First-principles data

Within r2SCAN, PdBaSi2 in Pmmn is found to have an imaginary part of the dielectric constant due to interband transitions at 0.5 eV of 21, an imaginary part of the dielectric constant due to interband transitions at 0.75 eV of 13, an imaginary part of the dielectric constant due to interband transitions at 1 eV of 10, an imaginary part of the dielectric constant due to interband transitions at 1.25 eV of 8.6, an imaginary part of the dielectric constant due to interband transitions at 1.5 eV of 9.8 and an imaginary part of the dielectric constant due to interband transitions at 2 eV of 12.